Calculations on Pd2PtSn (space group P4/mmm) (-4.5% equibiaxial strain in (001)) with HISS yield a lowest optical phonon at the zone centre (negative if imaginary) of 78.24 cm⁻¹. With MACE-MPA-0 (machine-learned potential), we obtain for V4GaGeC2 (space group P-6m2) an elastic constant C44 of 106.7 GPa, a Poisson's ratio (Hill average) of 0.273, a longitudinal speed of sound in a polycrystal of 6.832 km/s, a transverse speed of sound in a polycrystal of 3.816 km/s and an elastic Debye temperature of 554.7 K. With GGA-PBEsol, we obtain for Sr2Ir3Ge (space group R-3m) a calculated band gap of 0.0 eV. With MACE-MPA-0 (machine-learned potential), we obtain for Pt5Zn (space group C2/m) a lowest optical phonon at the zone centre (negative if imaginary) of 63.32 cm⁻¹. With r²SCAN with HSE06 band edges, we obtain for P_N in pyrite-type SiN2 (Δμ from equilibrium with the host's decomposition products) (remark: further charges may be stable) a formation energy with Fermi level at valence band top (charge +2) of 4.64 eV, a formation energy with Fermi level at valence band top (charge +1) of 5.03 eV and a formation energy with Fermi level at valence band top (charge 0) of 5.90 eV. With r²SCAN, we obtain for pyrochlore Y2Ti2O7 (space group Fd-3m) an electrons per atom (filled shells, Y 4d) of 1.1, a band centre from the valence band top (filled shells, Y 4d) of -2.95 eV, an electrons per atom (filled shells, Ti 3d) of 1.9, a band centre from the valence band top (filled shells, Ti 3d) of -3.18 eV, an electrons per atom (filled shells, O 2p) of 4.9 and a band centre from the valence band top (filled shells, O 2p) of -2.24 eV. With HSE, we obtain for the Hf_In–Al_Ga center in InGaZnO4 (space group P2/m) (ordered arrangement of the alloy atoms) a binding energy (positive if they attract) (Fermi level at the valence band's top) of 0.06 eV, a binding energy (positive if they attract) (Fermi level at mid-gap) of 0.06 eV, a binding energy (positive if they attract) (Fermi level at the conduction band's bottom) of 0.06 eV and a binding energy (positive if they attract) (between neutral defects) of 0.06 eV. With r²SCAN, we obtain for Ho2CrO6 (space group C2/c) an electron density of states mass of 5.9 m_e, an effective density of conduction states at 300 K of 3.6e+20 per cm³, a distance to the next conduction band of 0.04 eV, a hole mass of 2.9 m_e, a hole density of states mass of 7.5 m_e and an effective density of valence states at 300 K of 5.2e+20 per cm³. With r²SCAN+rVV10, we obtain for SiC(110) (F-43m) with a SiGe(110) overlayer a work of separation of 3.01 J/m², a shortest distance across of 1.88 Å and an interface dipole of 0.19 eV. Calculations on Pb3P4 (space group P-43m) with PET-OMAD-S (machine-learned potential) (remark: without LO-TO splitting) yield a highest zone-center phonon frequency of 255 cm-1. Calculations on Na2In(CO3)(PO4) (space group P2_1/m) with HSE yield a calculated least direct gap of 4.91 eV and a calculated band gap with spin-orbit coupling of 4.92 eV. With r²SCAN, we obtain for ordered Ba1.5Sr2.5Cu3CoO12 (space group Cm) a volume of 12 Å³/atom.